DFT results

Formula, Space group, Theory, Result
tetragonal Cr3Pd12Ga, "P4/mmm, no. 123", DFT (r2SCAN), volume of the conventional unit cell (16 atoms) 235.4 Å³; volume per atom 14.71 Å³
tetragonal BaSrLaCa3, "I4/mmm, no. 139", r2SCAN+SOC, unit cell volume 1139 Å³; number of atoms in the cell 24; volume per atom 47.45 Å³
HfZnIn, P63/mmc, DFT (r2SCAN), unit cell volume (Z = 2) 113.8 Å³
AgAl3, I4/mmm, PET-OMat-S (machine-learned potential), unit cell volume 136.0 Å³; number of atoms in the cell 8
Nb3AlC, Cmcm, DFT (r2SCAN), cell volume (Z = 4) 301.0 Å³; volume per atom 15.05 Å³
HfSn3S2Se6, P3m1, DFT-LDA, unit-cell volume 286.8 Å³; number of atoms in the cell 12
PbMg3Se2Te2, R3m, DFT (PBE), "cell volume V (hexagonal axes, 24 atoms) 621.0 Å³"
cubic AuAgPb2, "Fm-3m, no. 225", DFT (PBE), unit cell volume 392.2 Å³; number of formula units Z 4; volume per atom 24.51 Å³
D03 Fe3Ni, -, EAM (force field), volume of the conventional unit cell (Z = 4) 187.0 Å³
monoclinic Al3PAsSb, "Cm, no. 8", PET-OMat-S (machine-learned potential), volume of the conventional unit cell 294.8 Å³; number of formula units Z 2
tetragonal ScPd6As, "P4/mmm, no. 123", DFT (r2SCAN), cell volume V (Z = 1) 123.0 Å³; volume per atom 15.38 Å³
MgNiP2O7, Cc, r2SCAN+U, unit cell volume 474.3 Å³; number of formula units Z 4
orthorhombic Lu2ZnGe2, "Immm, no. 71", r2SCAN+SOC, unit cell volume (Z = 2) 197.6 Å³
triclinic Cs12Ag6F19, "P-1, no. 2", DFT (r2SCAN), conventional cell volume (Z = 1) 859.5 Å³
tetragonal ScMg2SnC, "P4/mmm, no. 123", DFT (r2SCAN), conventional cell volume 88.95 Å³; number of formula units Z 1
trigonal NaLiZnSe2, "P3m1, no. 156", DFT (r2SCAN), cell volume V 104.2 Å³; number of atoms in the cell 5
tetragonal WGeSi, "I4mm, no. 107", DFT (PBE), cell volume V 87.45 Å³; number of formula units Z 2
trigonal Si6C5Ge, "P3m1, no. 156", r2SCAN+rVV10, unit cell volume (12 atoms) 147.1 Å³
trigonal TaAsI, "P3m1, no. 156", DFT-LDA, unit cell volume (3 atoms) 68.00 Å³
tetragonal NiPdAuZn3, "I4/mmm, no. 139", DFT (PBEsol), unit-cell volume (Z = 4) 323.8 Å³
monoclinic Mg2CdZnSe4, "Cm, no. 8", vdW-DF3-opt1, cell volume 412.2 Å³; number of atoms in the cell 16
tetragonal Zr4AuAg, "P4/mmm, no. 123", rMS-RPBEl, cell volume 127.2 Å³; number of atoms in the cell 6
orthorhombic La2Pd6Si, "Immm, no. 71", DFT (r2SCAN), cell volume (Z = 2) 338.9 Å³
tetragonal YSc2Ir3, "P4/mmm, no. 123", PET-OMat-S (machine-learned potential), unit cell volume (Z = 1) 107.6 Å³; volume per atom 17.94 Å³
orthorhombic KNa2Co2O4, "Fdd2, no. 43", PBE+U, unit cell volume 1020 Å³; number of atoms in the cell 72
Cs2Sr8S9, R-3m, DFT (r2SCAN), unit cell volume (hexagonal axes) 1727 Å³; number of formula units Z 3
double perovskite La2MgGeO6, -, DFT (r2SCAN), unit cell volume (hexagonal axes) 351.9 Å³; number of atoms in the cell 30
rhombohedral Co5Ga4Ge3, "R-3m, no. 166", DFT (r2SCAN), cell volume (hexagonal axes) 466.2 Å³; number of formula units Z 3; volume per atom 12.95 Å³
cubic Ga4AsP3, "P-43m, no. 215", GFN1-xTB (tight binding), cell volume V 182.6 Å³; number of formula units Z 1
Ti2AlC MAX phase, "P6_3/mmc, no. 194", DFT (PBE), cell volume (8 atoms) 111.9 Å³
orthorhombic Si2C5, "Pna2_1, no. 33", DFT (r2SCAN), cell volume 344.1 Å³; number of atoms in the cell 28
monoclinic Ba2CaSb2, "P2_1/c, no. 14", r2SCAN+rVV10, cell volume V 826.8 Å³; number of atoms in the cell 20